{"compound": "calcium nickel silver germanide CaNiAgGe2", "space_group": "I-4m2", "method": "r2SCAN meta-GGA", "Fermi-level DOS projected onto Ca 3d orbitals (per eV per Ca atom)": 0.38, "Fermi-level DOS projected onto Ni 3d orbitals (per eV per Ni atom)": 0.93, "Fermi-level DOS projected onto Ag 4d orbitals (per eV per Ag atom)": 0.11, "Fermi-level DOS projected onto Ge 4s orbitals (per eV per Ge atom)": 0.044, "Fermi-level DOS projected onto Ge 4p orbitals (per eV per Ge atom)": 0.47}
{"compound": "Pmmn TaNi3(010) on P21/c As2Se3(010)", "method": "r2SCAN+rVV10", "shortest film–substrate distance [Å]": 2.22, "interface dipole [eV]": 0.16}
{"compound": "Ga2SiTe", "space_group": "I-42d", "method": "r2SCAN+rVV10", "bulk modulus K [GPa]": 59}
{"compound": "intermetallic TiCo2Au", "space_group": "P4/mmm", "method": "r2SCAN + SOC", "magnetocrystalline anisotropy coefficient [MJ/m³]": -1.53, "MAE [meV per magnetic atom]": -0.17, "spin part of the magnetisation [T]": 0.23}
{"compound": "sodium manganese oxide Na6MnO4", "space_group": "P6_3mc", "method": "r2SCAN+U", "calculated min. direct gap [eV]": 1.13}
{"compound": "Tl2Te3O7", "space_group": "P-1", "method": "r2SCAN meta-GGA", "first moment of the normalized thallium partial phonon density of states [cm-1]": 54, "first moment of the normalized tellurium partial phonon density of states [cm-1]": 172, "first moment of the normalized oxygen partial phonon density of states [cm-1]": 386}
{"compound": "silver mercury oxide AgHg5O6", "space_group": "P-1", "method": "r2SCAN+rVV10", "absolute local spin moment on Ag including SOC [μ_B]": 0.38}
{"compound": "yttrium ruthenium phosphide YRuP", "space_group": "P-62m", "system": "V_{Ru}^× center, 27-atom cell", "method": "DFT-LDA", "density of states N(E) averaged over approximately EF ± 0.4 eV [states/eV per atom]": 0.366}
{"compound": "CaCrP2O7", "space_group": "P-1", "method": "r2SCAN+U", "rms vibrational amplitude of calcium along a single axis at T = 0 K [Å]": 0.052, "rms vibrational amplitude of chromium along a single axis at T = 0 K [Å]": 0.043, "rms vibrational amplitude of phosphorus along a single axis at T = 0 K [Å]": 0.041, "rms vibrational amplitude of oxygen along a single axis at T = 0 K [Å]": 0.059}
{"compound": "manganese scandium chloride MnScCl6", "space_group": "C2", "method": "r2SCAN+U+rVV10", "magnetic moment [μB/atom]": 0.5}
{"compound": "aluminum vanadium tungsten oxide AlVWO6", "space_group": "P-31c", "method": "r2SCAN+U", "ΔE to next VB (same spin) [eV]": 0.11}
{"compound": "HgZn2S2Te", "space_group": "P3m1", "system": "P substituting for Te (next to 4 Zn), 1 in 8", "method": "DFT (PBEsol)", "remark": "doubtful", "net spin magnetic moment per cell [μ_B]": 0.331, "largest on-site spin moment [μ_B]": 0.048}